DFT results

Task: estimate the mBEEF result for V2Cu5Pd in P-4m2.
Answer: volume of the unit cell 98.05 Å³ and number of atoms in the cell 8

Q: What does optPBE-vdW give for WC-type RuB?
A: The volume of the unit cell is 20.60 Å³ and the number of formula units Z is 1.